formula & space group & case & theory & result \\
\hline
ZrTi6Ge4 & R-3m & - & r²SCAN & E above hull 116 meV per atom; cohesive energy per atom 5.14 eV/atom; DOS at the Fermi level 0.70 per eV per atom; band-structure Sommerfeld coefficient γ$_{band}$ 18.1 mJ/(mol K²); volumetric mass density 6.07 g/cm^3 \\
tetragonal V$_6$InGa & P4/mmm & double counting: fixed, bands: pbesol, kelvin: 600 & PBEsol+DMFT at 600 K with a fixed double counting & relative DMFT spectral weight of the magnetic ions at the poorer gap edge (taken as 0 for no gap or a gap set by a wide band) 0.00 %; electronic heat capacity coefficient by DMFT 23.2 mJ/(mol K²) \\